Calculated properties

Pmc2$_{1}$ AlInN$_{2}$(010) [wurtzite (10-10)] on Pbca HfO$_{2}$(010) | r2SCAN+rVV10 with HSE06 band edges | valence offset (film less substrate): 1.91 eV | conduction offset (film less substrate): -1.58 eV
B19 IrW (Pmma), -1.5% biaxial strain in the (010) plane | HSE06 | lowest optical phonon at the zone centre (negative if imaginary): 79.70 cm⁻¹
monoclinic lead cadmium tin telluride (PbCdSn$_{2}$Te$_{4}$) (P2/m), -1.6% uniaxial strain along [001] | PBEsol | energy relative to the unstrained cell: 1.093 meV/atom | uniaxial stress, positive in tension: -0.704 GPa
orthorhombic intermetallic CoPt$_{5}$ (Amm2) | r2SCAN | formation energy: -0.03 eV/atom